Computed values

| Compound | Symmetry | Method | Result |
|---|---|---|---|
| Au2PdIn3Sn6 | Cm | DFT (PBEsol) | volume of the conventional unit cell 596.9 Å³; number of atoms in the cell 24 |
| tetragonal ZnIn2SiN4 | I-4 | r2SCAN meta-GGA | volume of the conventional unit cell 202.4 Å³; number of atoms in the cell 16 |
| γ-copper(I) bromide | F-43m | GFN1-xTB (tight binding) | volume of the conventional unit cell 196.0 Å³; number of formula units Z 4 |
| rhombohedral NaGaSeTe | R3m | rev-vdW-DF2 | volume of the conventional unit cell (hexagonal axes, 12 atoms) 376.6 Å³ |